First-principles data

1. barium stannate (110) covered by silver(III) oxide (010): r²SCAN+rVV10 with HSE06 band edges band offset VBM(Ag2O3) − VBM(BaSnO3) 0.422 eV, band offset CBM(Ag2O3) − CBM(BaSnO3) -0.462 eV
2. bismuth oxyfluoride (001) covered by tin disulfide (0001): r²SCAN+rVV10 with HSE06 band edges band offset VBM(SnS2) − VBM(BiOF) 0.160 eV, band offset CBM(SnS2) − CBM(BiOF) -1.76 eV
3. cubic gallium nitride (111)B covered by boron phosphide (111)A, coincidence cell 4: r²SCAN+rVV10 with HSE06 band edges (remark: not checked against measurements) band offset VBM(BP) − VBM(GaN) 1.96 eV, band offset CBM(BP) − CBM(GaN) 0.90 eV
4. Gd3BiO3(100) covered by calcium sulfide (100): r²SCAN+rVV10 with HSE06 band edges (remark: 4f levels left out) band offset VBM(CaS) − VBM(Gd3BiO3) -3.25 eV, band offset CBM(CaS) − CBM(Gd3BiO3) -0.48 eV
5. strontium metaantimonate (10-12) covered by potassium fluoride (100): r²SCAN+rVV10 with HSE06 band edges band offset VBM(KF) − VBM(SrSb2O6) -1.37 eV, band offset CBM(KF) − CBM(SrSb2O6) 2.18 eV
6. Cmc21 Bi2GeO5(100) on Pcca BiGaO3(001): r²SCAN+rVV10 with HSE06 band edges band offset VBM(Bi2GeO5) − VBM(BiGaO3) -1.21 eV
7. Pmc21 AlInN2(100) [wurtzite (11-20)] on Fm-3m SrF2(110): r²SCAN+rVV10 with HSE06 band edges band offset VBM(AlInN2) − VBM(SrF2) 4.43 eV, band offset CBM(AlInN2) − CBM(SrF2) -2.13 eV
8. Fm-3m CaSe(100) on F-43m CdTe(100): r²SCAN+rVV10 with HSE06 band edges band offset VBM(CaSe) − VBM(CdTe) -0.634 eV, band offset CBM(CaSe) − CBM(CdTe) 0.921 eV
9. TiPtSn(110) covered by hexagonal boron nitride (0001): r²SCAN+rVV10 with HSE06 band edges band offset VBM(BN) − VBM(TiPtSn) -2.71 eV, band offset CBM(BN) − CBM(TiPtSn) 1.60 eV
10. disilicon dinitride oxide (010) covered by yttrium platinum antimonide (100): r²SCAN+rVV10 with HSE06 band edges band offset VBM(YPtSb) − VBM(Si2N2O) 2.94 eV, band offset CBM(YPtSb) − CBM(Si2N2O) -3.06 eV
11. boron suboxide (0001) covered by lithium oxide (111): r²SCAN+rVV10 with HSE06 band edges band offset VBM(Li2O) − VBM(B6O) 1.29 eV, band offset CBM(Li2O) − CBM(B6O) 5.15 eV
12. Pnma LaCrO3(100) on R3m BaTiO3(11-20): r²SCAN+rVV10 with HSE06 band edges band offset VBM(LaCrO3) − VBM(BaTiO3) 0.811 eV, band offset CBM(LaCrO3) − CBM(BaTiO3) 1.55 eV
13. Fm-3m K2Te(111) on I4/mmm Ba2ZrS4(001): r²SCAN+rVV10 with HSE06 band edges band offset VBM(K2Te) − VBM(Ba2ZrS4) 0.00 eV, band offset CBM(K2Te) − CBM(Ba2ZrS4) 1.42 eV
14. germanium(100) covered by rubidium germanium iodide (100), coincidence cell 2: r²SCAN+rVV10 with HSE06 band edges band offset VBM(RbGeI3) − VBM(Ge) 0.341 eV, band offset CBM(RbGeI3) − CBM(Ge) 0.0279 eV
15. indium antimonide (110) covered by tetragonal barium titanate (110): r²SCAN+rVV10 with HSE06 band edges band offset VBM(BaTiO3) − VBM(InSb) -2.61 eV, band offset CBM(BaTiO3) − CBM(InSb) 0.584 eV
16. calcium pyrotantalate (110) covered by cubic zirconia(110): r²SCAN+rVV10 with HSE06 band edges band offset VBM(ZrO2) − VBM(Ca2Ta2O7) -0.677 eV, band offset CBM(ZrO2) − CBM(Ca2Ta2O7) 0.606 eV